First-principles data

monoclinic LiMg2AlTe4 (Pc) / HSE06 / volume of the unit cell (16 atoms) 509.1 Å³
KNaO (Fddd) / PBE / unit-cell volume 901.9 Å³ / number of formula units Z 16 / volume per atom 18.79 Å³
tetragonal Pd2CuAl4 (P4/mmm) / PBEsol / unit cell volume (7 atoms) 105.0 Å³
orthorhombic Ag3In3SnSb (Pmm2) / PBEsol / conventional cell volume 184.1 Å³ / number of formula units Z 1
monoclinic Ge2Bi2Se2Te3 (Cm) / LDA / unit cell volume 522.0 Å³ / number of formula units Z 2 / volume per atom 29.00 Å³
hexagonal RbZnAs (P63/mmc) / r²SCAN / volume of the unit cell (6 atoms) 170.0 Å³
rhombohedral BaB2HfO6 (R-3) / HSE06 / unit cell volume (hexagonal axes) 393.6 Å³ / number of formula units Z 3
TiVCN (R3m) / PBEsol / cell volume V (hexagonal axes) 108.9 Å³ / number of formula units Z 3
tetragonal NaAgCl2 (P4/mmm) / PBEsol / cell volume 83.21 Å³ / number of formula units Z 1 / volume per atom 20.80 Å³
tetragonal MnFe3Pd (I4mm) / PBEsol / cell volume 122.2 Å³ / number of atoms in the cell 10 / volume per atom 12.22 Å³
Ta3W2Nb3 (Imm2) / PET-OMat-S (machine-learned potential) / cell volume 282.6 Å³ / number of atoms in the cell 16 / volume per atom 17.67 Å³
AlB2-type yttrium disilicide / r²SCAN0 / volume of the unit cell 56.25 Å³ / number of formula units Z 1
trigonal Cu2ZnO2 (P-3m1) / r²SCAN / cell volume (Z = 1) 50.85 Å³
hexagonal LaPdSi (P63/mmc) / r²SCAN / unit cell volume (Z = 2) 135.3 Å³
orthorhombic CoVO4 (Cmmm) / MACE-MPA-0 (machine-learned potential) / volume of the conventional unit cell 123.5 Å³ / number of formula units Z 2
cubic perovskite strontium titanium oxide / r²SCAN+rVV10 / unit cell volume 59.20 Å³ / number of formula units Z 1
orthorhombic BaYCuTe3 (Cmcm) / r²SCAN / cell volume 757.0 Å³ / number of atoms in the cell 24
rhombohedral Y2RuNi3 (R-3m) / TM / unit cell volume (hexagonal axes) 279.7 Å³ / number of atoms in the cell 18 / volume per atom 15.54 Å³
monoclinic Cd2Zn2STe3 (Pm) / PBEsol (remark: doubtful: two programs disagree under PBEsol) / unit-cell volume 228.3 Å³ / number of formula units Z 1
monoclinic SnPbGe3Si3 (Pm) / r²SCAN / conventional cell volume 200.8 Å³ / number of atoms in the cell 8 / volume per atom 25.10 Å³
monoclinic In2AlGaP4 (Cm) / r²SCAN / volume of the unit cell 366.6 Å³ / number of formula units Z 2
monoclinic Ta5W2 (C2/m) / r²SCAN / unit cell volume 243.1 Å³ / number of atoms in the cell 14
Ge4AsP3 (I4mm) / PBEsol / cell volume V (16 atoms) 288.9 Å³
rhombohedral Ba31YO31N (R3m) / r²SCAN0 / cell volume V (hexagonal axes, 192 atoms) 3999 Å³